DFT results

Within DFT (r2SCAN), a (2-1-11)-oriented Ti6N surface (P-31m, no. 162) (outermost layer 3 Ti, subsurface N) is found to have a shift of the outer Ti atoms toward the vacuum, relative to the slab midplane of -0.09 Å.
Within r²SCAN+rVV10, ZrOF2 (Pca21) (remark: without LO-TO splitting) is found to have a highest optical phonon frequency at Γ of 748 cm^-1.
Y5AlGe2 (I4/mcm, no. 140) was studied in DFT (r2SCAN), where its number of electrons per f.u. not assigned to any atom equals 0.14.
The point defect Va_Cu in Cu2MgSiSe3S (Cm, no. 8) (in the growth that favours it most) was studied in r²SCAN with HSE06 band edges, where its defect formation energy at mid-gap equals 0.06 eV.
PdPbF6 (R-3, no. 148) (-1% biaxial strain in the (0001) plane) was studied in G0W0+BSE, where its lowest dipole-allowed exciton energy equals 4.548 eV and its BSE refractive index at 589 nm equals 1.850.
MgIrTaO6 (P4_2nm, no. 102) (at 600 K) was studied in DFT (r2SCAN), where its lattice contribution to the thermal conductivity equals 4.5 W m-1 K-1, its phonon thermal conductivity of the isotopically pure crystal equals 4.5 W m-1 K-1, its lattice thermal conductivity including grain-boundary scattering (100 nm grains) equals 3.2 W m-1 K-1, its lattice contribution to the thermal diffusivity equals 1.3 mm²/s, its isochoric heat capacity per unit volume equals 3.43 MJ/(m³ K) and its specific-heat-weighted anharmonic phonon linewidth in percent of frequency equals 3.9.
Within DFT (r2SCAN), PdSi6 (R-3m) is found to have a density of 3.37 g/cm3, an energy above the lowest-energy combination of other phases of 46 meV/atom, an atomization energy per atom of 4.69 eV atom⁻¹ and a N(E_F) of 0.11 per eV per atom.
Within WC, In4PAsSb2 (P-4m2) is found to have a lowest optical phonon frequency at Γ (imaginary shown as negative) of 36.22 cm^-1.
CsHg2F5 (Immm, no. 71) was studied in DFT (r2SCAN), where its m_e* (DOS) equals 0.43 m₀, its conduction-band effective DOS at 300 K equals 7.1e+18 per cm³, its energy difference between the first and second conduction bands equals 3.36 eV, its m_h* equals 4.0 m₀, its m_h* (DOS) equals 5.8 m₀ and its effective density of states in the valence band at 300 K equals 3.5e+20 per cm³.
Within hybrid DFT (HSE06), the (C_Si + Mg_Si) complex in beta-Si3N4 (P6_3/m, no. 176) (remark: some electrons of C_Si–Mg_Si(-4) may be the host's own; C_Si–Mg_Si(-4) may not be converged) is found to have a binding energy of the complex (C_Si^2- + Mg_Si^2- → (C_Si-Mg_Si)^4-, energy cost of separating the pair) of -1.02 eV.
Within PBEsol+SOC, CoPt2 (Cmcm, no. 63) is found to have a theoretical bandgap of 0.0 eV.
Within hybrid DFT (HSE06), Cu2AlBS4 (I-4, no. 82) is found to have a theoretical bandgap of 3.0 eV.
Within DFT (r2SCAN), a (11-1)-oriented BaGa2Si2O8 surface (C2/c, no. 15) (outermost layer O, subsurface GaSi, 2 O and 4 O) is found to have a theoretical surface band gap of 4.17 eV.
The 193Ir Mössbauer resonance in Ba4IrAuI2 (P2/m, no. 10) was studied in r²SCAN+rVV10, where its isomer shift (IS) at the Ir site relative to Ir metal equals 3.00 mm/s.
a (110)-oriented YTaO4 surface (I4_1md, no. 109) (12.2 Å film) was studied in HSEsol, where its theoretical bandgap equals 5.0 eV. Experimentally, bulk YTaO4 (phase not stated) has an optical gap of 5.0 eV (luminescence excitation spectrum).
KSi2BO6 (P212121) was studied in DFT (r2SCAN), where its compression modulus equals 62 GPa.